Computed values

Formula	Space group	Method	Remark	Volume per atom [Å^3/atom]
Cr2MoMn	R-3m	r2SCAN	doubtful	13.5